CuMg2GaS4 (I-42m) by DFT-HSE06 => volume of the unit cell 333.3 Å³, number of atoms in the cell 16, volume per atom 20.83 Å³